Computed values

[r2SCAN+U] TiCrO₄ (space group I4₁md, tetragonal): volume = 10.0 Å³/atom